First-principles data

| Compound | Symmetry | Theory | Remark | Result |
|---|---|---|---|---|
| Pd₂In₃ | P3̄m1, no. 164 | HISS | - | volume of the unit cell (5 atoms) 98.91 Å³; volume per atom 19.78 Å³ |
| Cu₃CoN | R3m, no. 160 | PBE | - | volume of the unit cell (hexagonal axes) 174.4 Å³; number of atoms in the cell 15 |
| LuNbO₄ (lutetium niobate) | Cmmm, no. 65 | SevenNet-0 (machine-learned potential) | - | cell volume 157.6 Å³; number of atoms in the cell 12 |
| Zr2PdBi3 | P-4m2 | HISS | - | cell volume V (6 atoms) 143.0 Å³; volume per atom 23.84 Å³ |
| ScZrCoGe₂ | C2/m, no. 12 | r2SCAN | - | unit cell volume (20 atoms) 337.0 Å³ |
| InGa₂Al₃As₆ | P3m1, no. 156 | r2SCAN | - | cell volume 284.7 Å³; number of formula units Z 1 |
| Ti₃W₂Ir₃ | P6₃/mcm, no. 193 | PBE | - | unit cell volume (16 atoms) 262.4 Å³ |
| AgInS₂ (silver indium sulfide) | P3m1, no. 156 | PBEsol | - | unit-cell volume (4 atoms) 96.46 Å³ |
| NiCu₁₅ | P6̄m2, no. 187 | HSE12s | - | unit cell volume 193.0 Å³; number of atoms in the cell 16 |
| TaAs₂ (tantalum diarsenide) | C2/m, no. 12 | r2SCAN | - | conventional cell volume 217.0 Å³; number of formula units Z 4 |
| BaSbI | P2₁/m, no. 11 | r2SCAN+rVV10 | - | unit cell volume 226.1 Å³; number of formula units Z 2; volume per atom 37.69 Å³ |
| MgNb₂Ru₃ | P4/mmm, no. 123 | r2SCAN | - | unit cell volume (Z = 1) 93.90 Å³ |
| YScNi10 | Pmmm | r2SCAN | - | unit cell volume (Z = 1) 154.4 Å³ |
| Sn3GeTe4 | R3m | r2SCAN+rVV10 | - | unit cell volume (hexagonal axes, 24 atoms) 748.6 Å³; volume per atom 31.19 Å³ |
| Ba₂PbZn₃O₆ | C2, no. 5 | MACE-MPA-0 (machine-learned potential) | - | cell volume V (Z = 2) 412.0 Å³ |
| Ta₉Nb₂ | C2/m, no. 12 | PET-OMAD-S (machine-learned potential) | - | conventional cell volume 388.3 Å³; number of atoms in the cell 22 |
| ordered Mg₀.₈Zn₀.₂O | Immm, no. 71 | PET-OMat-S (machine-learned potential) | - | volume of the conventional unit cell 195.1 Å³; number of atoms in the cell 20 |
| Ba₆CeO₈ | Fm3̄m, no. 225 | r2SCAN+rVV10 | - | cell volume (Z = 4) 1284 Å³ |
| Ni₅Pd₂ | Ibam, no. 72 | r2SCAN | - | volume of the unit cell (28 atoms) 340.8 Å³ |
| Cr2PdTe6 | P-31m | PET-OMat-S (machine-learned potential) | - | unit cell volume 234.8 Å³; number of formula units Z 1; volume per atom 26.09 Å³ |
| Pb₂Mn₂STe₃ | C2/m, no. 12 | PBEsol | not the ground state | volume of the unit cell (16 atoms) 412.0 Å³; volume per atom 25.75 Å³ |
| Ba5Nb4O15 | P-3m1 | r2SCAN | - | unit cell volume 345.6 Å³; number of formula units Z 1 |
| ordered Ta₀.₅Nb₀.₅S₄ | P422, no. 89 | MACE-MPA-0 (machine-learned potential) | - | conventional cell volume 191.6 Å³; number of atoms in the cell 10 |
| MgAgN | Pnma, no. 62 | PBEsol | - | conventional cell volume (Z = 4) 154.9 Å³ |